Calculated properties

According to r²SCAN, Al3Zn3Ag2 (R32) has a volume of the unit cell (hexagonal axes) of 379.2 Å³ and a number of formula units Z of 3.
At the PET-OMat-S (machine-learned potential) level, AlGa2Sb3 (Imm2) shows a volume of the unit cell (Z = 2) of 361.1 Å³.
At the PW91+SOC level, AgW (Cmmm) (remark: doubtful: it relaxed to a cell whose proportions differ from the given one's by over 8%) shows a volume of the unit cell of 67.31 Å³ and a number of formula units Z of 2.
According to LDA, Sc2Ti2BiSb (I4mm) has a volume of the unit cell of 244.5 Å³ and a number of atoms in the cell of 12.